DFT results

| crystal | space group | method | conventional cell volume (hexagonal axes, 9 atoms) [Å³] |
|---|---|---|---|
| anti-CdCl2-type Cs2O | R-3m | PET-OMat-S (machine-learned potential) | 328.3 |